Simulation summary

Rb3Tl3CaBr8 (R-3m) by r2SCAN+rVV10 => ⟨q_Bader⟩(Rb) 0.84 e, ⟨q_Bader⟩(Tl) 0.68 e, ⟨q_Bader⟩(Ca) 1.57 e, ⟨q_Bader⟩(Br) -0.77 e
NiTi2Te5 (Cmcm, orthorhombic) by r2SCAN+rVV10 => magnetic moment 0.00 μB/atom
BaV2F7 (P21/c, monoclinic) by r2SCAN+U => spontaneous magnetization 0.43 T
Ho(TeO3)Cl (010) (Pnma, orthorhombic) by r2SCAN+rVV10 => surface energy σ 0.64 J/m2
Ca2SnS4 (121) (Pnma, orthorhombic), outermost layer S, subsurface 2 S by r2SCAN+rVV10 => displacement of surface sulfur atoms away from the middle of the slab -0.29 Å
Ba2CaRuS6 (I4/m, tetragonal) by DFT (PBEsol) => V/N 23.0 Å³ per atom
Y2MgCu3Ge4 (P-4m2, tetragonal) by r2SCAN meta-GGA => bare plasma frequency ωpl 4.20 eV, rms Fermi velocity ⟨v_F²⟩^(1/2) 7.06 ×10⁵ m/s, ρ·λ 21.5 ×10⁻¹⁶ Ω m², lowest plasma frequency ωp 2.14 eV, Drude plasma energy (maximum over directions) 4.91 eV, ρ × λ (best axis) 16.3 ×10⁻¹⁶ Ω m²
MoCrAl2B2 (Amm2) by r2SCAN meta-GGA => magnitude of the Cr quadrupole coupling constant 7.32 MHz, highest Cr NQR frequency 3.66 MHz